DFT results

HSE06+SOC gives tetragonal LiRh2Si2 (space group P4/mbm) a undoped carriers of each sign (300 K) of 7.5e+21 per cm³, a undoped carriers of each sign (600 K) of 7.6e+21 per cm³ and a undoped carriers of each sign (900 K) of 7.7e+21 per cm³.
r²SCAN+SOC predicts that orthorhombic Ca3LaP2N (space group Immm) (remark: The undoped crystal's own electrons and holes change the coefficient by 10 μV/K or more up to 10¹⁸ per cm³ at 900 K, and the second set's often at heavier doping and lower temperature too. Those values hang on the gap, and on giving electrons and holes the same relaxation time. r2SCAN usually makes a gap too narrow. HSE06 gives these bands a gap of 1.41 eV) has a undoped carriers of each sign (600 K) of 1e+16 per cm³ and a undoped carriers of each sign (900 K) of 3.6e+17 per cm³.
r²SCAN+SOC gives trigonal SrAg2S2 (space group P-3m1) a undoped carriers of each sign (900 K) of 2.8e+16 per cm³.
r²SCAN+SOC predicts that monoclinic sodium metathioantimonite (space group C2/c) has a undoped carriers of each sign (600 K) of 7.8e+14 per cm³ and a undoped carriers of each sign (900 K) of 6.7e+16 per cm³.
r²SCAN+SOC predicts that tetragonal CuGa5S8 (space group P-42m) has a undoped carriers of each sign (900 K) of 2.4e+16 per cm³.
r²SCAN+SOC gives monoclinic LaPdScSe3 (space group P2_1/m) (remark: The undoped crystal's own electrons and holes change the coefficient by 10 μV/K or more up to 10²⁰ per cm³ at 300 K, up to 10²⁰ at 600 K and up to 10²⁰ at 900 K, and the second set's often at heavier doping and lower temperature too. Those values, of which some even have their sign reversed, hang on the overlap, and on giving electrons and holes the same relaxation time. r2SCAN can close a real gap. HSE06 gives these bands a gap of 0.21 eV) a undoped carriers of each sign (300 K) of 3.1e+19 per cm³, a undoped carriers of each sign (600 K) of 6.2e+19 per cm³ and a undoped carriers of each sign (900 K) of 1.1e+20 per cm³.
HSE06+SOC gives HgZnTe2 (space group Pmn21) a undoped carriers of each sign (600 K) of 7e+15 per cm³ and a undoped carriers of each sign (900 K) of 1.4e+17 per cm³.
HSE06+SOC predicts that B32 LiGa has a undoped carriers of each sign (300 K) of 1.9e+20 per cm³, a undoped carriers of each sign (600 K) of 2.4e+20 per cm³ and a undoped carriers of each sign (900 K) of 3.1e+20 per cm³.
r²SCAN+SOC gives tetragonal La5AgS8 (space group I-4) a undoped carriers of each sign (900 K) of 1.9e+15 per cm³.
r²SCAN+SOC gives Cs2LiVS4 (space group Fddd) a undoped carriers of each sign (900 K) of 4.7e+15 per cm³.
HSE06+SOC gives orthorhombic BaCaMgTe3 (space group Cmcm) a undoped carriers of each sign (900 K) of 2.7e+14 per cm³.
HSE06+SOC gives monoclinic ordered Sc2Se0.5S2.5 (space group C2/m) a undoped carriers of each sign (600 K) of 8.2e+15 per cm³ and a undoped carriers of each sign (900 K) of 3.5e+17 per cm³.
HSE06+SOC gives orthorhombic Na2ZnGe (space group Cmcm) a undoped carriers of each sign (300 K) of 2.4e+19 per cm³, a undoped carriers of each sign (600 K) of 4.5e+19 per cm³ and a undoped carriers of each sign (900 K) of 7.7e+19 per cm³.